First-principles data

orthorhombic CoNi3Al4 [#47] by MEAM (force field) → volume of the unit cell 95.16 Å³, number of atoms in the cell 8
hexagonal Eu2NiCuAs2 [#187] by PBEsol → volume of the unit cell 117.1 Å³, number of formula units Z 1